Calculated properties

## IrYP in P6₃/mmc
DFT-r2SCAN results
energy above the convex hull: 41 meV atom⁻¹
E_coh: 6.20 eV atom⁻¹
D(EF): 0.57 per eV per atom
unenhanced Sommerfeld coefficient γ: 3.99 mJ/(mol K²)
D_calc: 9.15 g/cm^3
ΔHf (incl. SOC): -1.312 eV atom⁻¹

## SrRhNiBiSb in P4/nmm
PBEsol+DMFT results
coefficient of the T-linear term in the electronic heat capacity: 8.855 mJ/(mol K²)

## IrRuNi in Ama2
DFT-r2SCAN results
energy above the convex hull: 66 meV atom⁻¹
E_coh: 5.99 eV atom⁻¹
D(EF): 1.22 per eV per atom
unenhanced Sommerfeld coefficient γ: 8.64 mJ/(mol K²)
D_calc: 15.24 g/cm^3
ΔHf (incl. SOC): 0.022 eV atom⁻¹

## CuCoTi in I4mm
DFT-r2SCAN results
energy above the convex hull: 100 meV atom⁻¹
E_coh: 4.61 eV atom⁻¹
D(EF): 0.66 per eV per atom
unenhanced Sommerfeld coefficient γ: 4.65 mJ/(mol K²)
D_calc: 7.41 g/cm^3

## Na4BiIn3S8 in R-3m
DFT-r2SCAN results
heat capacity at constant volume (50 K): 110 J/(mol K)
heat capacity at constant volume (100 K): 248 J/(mol K)
heat capacity at constant volume (200 K): 349 J/(mol K)
heat capacity at constant volume (298 K): 374 J/(mol K)
heat capacity at constant volume (600 K): 392 J/(mol K)
heat capacity at constant volume (1000 K): 397 J/(mol K)

## amorphous As29Te56Se15
r2SCAN+rVV10 results
remark: a learned potential made the glass
vibrational entropy S_vib at 300 K: 5.71 k_B per atom
zero point energy EZP: 20.4 meV atom⁻¹

## glassy Al–Hf–Ti–O (17.4 at.% Al, 12 at.% Hf, 6.9 at.% Ti and 63.8 at.% O)
r2SCAN+rVV10 results
remark: a learned potential made the glass
vibrational entropy S_vib at 300 K: 1.97 k_B per atom
zero point energy EZP: 79.7 meV atom⁻¹

## Co6SiSb in P4/mmm
PBEsol+DMFT results
coefficient of the T-linear term in the electronic heat capacity: 62.320 mJ/(mol K²)

## Ni₂Ru₃Y in P6/mmm
PBEsol+DMFT results
coefficient of the T-linear term in the electronic heat capacity: 17.076 mJ/(mol K²)

## Hf4TaRu5 in P4/mmm
DFT-r2SCAN results
energy above the convex hull: 17 meV atom⁻¹
E_coh: 7.25 eV atom⁻¹
D(EF): 0.38 per eV per atom
unenhanced Sommerfeld coefficient γ: 8.9 mJ/(mol K²)
D_calc: 14.01 g/cm^3
ΔHf (incl. SOC): -0.770 eV atom⁻¹

## NiCs₂O₂ in I4/mmm
r2SCAN+U+rVV10 results
heat capacity at constant volume (50 K): 57.0 J/(mol K)
heat capacity at constant volume (100 K): 86.0 J/(mol K)
heat capacity at constant volume (200 K): 103.0 J/(mol K)
heat capacity at constant volume (298 K): 110.5 J/(mol K)
heat capacity at constant volume (600 K): 120.0 J/(mol K)
heat capacity at constant volume (1000 K): 123.0 J/(mol K)

## RbSr4(BO3)3 in Ama2
DFT-r2SCAN results
heat capacity at constant volume (50 K): 65 J/(mol K)
heat capacity at constant volume (100 K): 160 J/(mol K)
heat capacity at constant volume (200 K): 252 J/(mol K)
heat capacity at constant volume (298 K): 301 J/(mol K)
heat capacity at constant volume (600 K): 372 J/(mol K)
heat capacity at constant volume (1000 K): 403 J/(mol K)